Computed values

TiTl₂Br₂Cl₄ [C2/m, No. 12]; r2SCAN+rVV10; electron band mass 2.20 m₀